Computed values

* intermetallic HfMnNiAl5 (space group I4mm): DFT (r2SCAN) quadrupole coupling size (Mn) 11.5 MHz, highest NQR line (Mn) 3.45 MHz, field gradient Vzz (Ni) 1.19 ×10²¹ V/m², field gradient's asymmetry (Ni) 0.00, quadrupole coupling size (Ni) 4.65 MHz, highest NQR line (Ni) 2.33 MHz
* strontium nickel indium germanide Sr2Ni4InGe3 (space group P-4m2): DFT (r2SCAN) quadrupole coupling size (In) 132 MHz, highest NQR line (In) 22.0 MHz
* potassium lanthanum plutonium oxide K2LaPu3O12 (space group C2/m): r2SCAN+U quadrupole coupling size (La) 83.8 MHz, highest NQR line (La) 17.8 MHz
* Ba2Pt4GeAs3 (space group P-4m2): DFT (r2SCAN) quadrupole coupling size (Ge) 47.8 MHz, highest NQR line (Ge) 7.96 MHz
* calcium copper germanide Ca2CuGe3 (space group P6/mmm): DFT (r2SCAN) quadrupole coupling size (Ge) 29.0 MHz, highest NQR line (Ge) 4.81 MHz
* Sr2MnGaTe5 (space group Cmc21): r2SCAN+rVV10 quadrupole coupling size (Ga) 10.4 MHz, highest NQR line (Ga) 5.79 MHz
* Sr2CaPdPt6B2 (space group R-3m): DFT (r2SCAN) quadrupole coupling size (Ca) 3.56 MHz, highest NQR line (Ca) 0.763 MHz, field gradient Vzz (Pd) -12.0 ×10²¹ V/m², field gradient's asymmetry (Pd) 0.00, quadrupole coupling size (Pd) 191 MHz, highest NQR line (Pd) 57.3 MHz
* Au8ZnIn2 (space group Immm): DFT (r2SCAN) quadrupole coupling size (In) 116 MHz, highest NQR line (In) 19.1 MHz
* rubidium barium lead bromide Rb2BaPbBr6 (space group P2_1/c): r2SCAN+rVV10 quadrupole coupling size (Ba) 8.86 MHz, highest NQR line (Ba) 4.72 MHz, field gradient Vzz (Pb) 3.32 ×10²¹ V/m², field gradient's asymmetry (Pb) 0.49
* cesium potassium palladium bromide CsKPdBr4 (space group Pmmm): r2SCAN+rVV10 quadrupole coupling size (K) 0.935 MHz, highest NQR line (K) 0.495 MHz, field gradient Vzz (Br) 36.8 ×10²¹ V/m², field gradient's asymmetry (Br) 0.14, quadrupole coupling size (Br) 275 MHz, highest NQR line (Br) 138 MHz
* SrCaTiNbO6 (space group F-43m): r2SCAN+U quadrupole coupling size (O) 0.450 MHz, highest NQR line (O) 0.134 MHz
* Cu6ScO8Cl (space group Fm-3m): DFT (r2SCAN) quadrupole coupling size (Sc) 3.33 MHz, highest NQR line (Sc) 0.713 MHz, field gradient Vzz (Cl) 0.42 ×10²¹ V/m², field gradient's asymmetry (Cl) 0.97, quadrupole coupling size (Cl) 0.836 MHz, highest NQR line (Cl) 0.479 MHz